## Ca2LaO3 in P-3m1
DFT (r2SCAN) results
unit cell volume: 89.22 Å³
number of atoms in the cell: 6

## CsGaSiO4 in P63
hybrid DFT (HSE06) results
unit cell volume: 232.8 Å³
number of formula units Z: 2

## LiPd2Zn in Fm-3m
optB88-vdW results
unit cell volume (Z = 4): 220.9 Å³

## zinc blende boron nitride
DFT (PBEsol) results
unit cell volume: 46.94 Å³
number of formula units Z: 4

## Sc4AlInN6 in C2/m
DFT (r2SCAN) results
unit cell volume (Z = 2): 266.3 Å³

## Cu2Al2SeSTe2 in C2
SevenNet-0+D3(BJ) (machine-learned potential) results
unit cell volume: 367.7 Å³
number of formula units Z: 2

## FeGeS2 in Pbcm
r2SCAN+rVV10 results
unit cell volume: 291.7 Å³
number of formula units Z: 4

## La3Ti3Al2C2 in Fmmm
DFT (PBEsol) results
unit cell volume (40 atoms): 807.5 Å³

## AgAsSe2 in P-1
r2SCAN+rVV10 results
unit cell volume (24 atoms): 592.3 Å³

## L12 TiAl3 in Pm-3m
DFT (r2SCAN) results
unit cell volume (Z = 1): 61.92 Å³
volume per atom: 15.48 Å³

## ZnAl2O4 spinel in Fd-3m
PET-OMat-S (machine-learned potential) results
unit cell volume (Z = 8): 547.0 Å³

## chromium niobate in Cmmm
DFT (LDA) results
unit cell volume: 124.4 Å³
number of atoms in the cell: 12

## BeZn5S4Te2 in Cm
PET-MAD-S 1.6 (machine-learned potential) results
unit cell volume: 514.9 Å³
number of formula units Z: 2
volume per atom: 21.45 Å³

## Ba2RuCoO6 in Fm-3m
TM results
unit cell volume (40 atoms): 510.2 Å³

## ordered HgSi0.25Ge0.75 in R3m
DFT (r2SCAN) results
unit cell volume (hexagonal axes): 632.5 Å³
number of atoms in the cell: 24
volume per atom: 26.35 Å³

## vulcanite CuTe in Pmmn
r2SCAN+rVV10 results
unit cell volume: 90.84 Å³
number of formula units Z: 2

## diamond cubic Si in Fd-3m
GFN1-xTB (tight binding) results
unit cell volume: 175.9 Å³
number of atoms in the cell: 8

## SiCl3 in R-3
r2SCAN+D3(BJ) results
unit cell volume (hexagonal axes): 690.8 Å³
number of atoms in the cell: 24
volume per atom: 28.78 Å³

## Pd5Sn in R32
DFT (r2SCAN) results
unit cell volume (hexagonal axes): 281.3 Å³
number of formula units Z: 3

## GeSi10C in P3m1
GFN1-xTB (tight binding) results
unit cell volume: 243.7 Å³
number of formula units Z: 1

## CuGe2SeTe2 in Imm2
DFT (PBEsol) results
remark: doubtful: it relaxed to a cell whose proportions differ from the given one's by over 8%
unit cell volume (12 atoms): 283.1 Å³

## CoBiTe in Pmn21
r2SCAN+rVV10 results
unit cell volume: 131.7 Å³
number of formula units Z: 2
volume per atom: 21.96 Å³

## TiSi2C3 in Pmm2
hybrid DFT (HSE06) results
unit cell volume: 133.9 Å³
number of formula units Z: 2
volume per atom: 11.16 Å³

## Ba3PaF10 in Cmcm
DFT (r2SCAN) results
unit cell volume (56 atoms): 946.4 Å³
volume per atom: 16.90 Å³